At the DFT-HSE06 level, ZnGaPS (No. 160) shows a complexity factor of the electrons in HSE06 of 13.7, an electron mass in HSE06, in the lightest direction of 0.26 mₑ, a least vertical distance from the electrons' band to the next, near its edge, in HSE06 of 0.17 eV, an assured complexity factor of the electrons in HSE06 of 2.1, an assured density-of-states mass of the electrons in HSE06 of 0.48 mₑ and a least vertical distance from the electrons' band to the next, near its edge, in HSE06, up to 5 eV of 0.17 eV.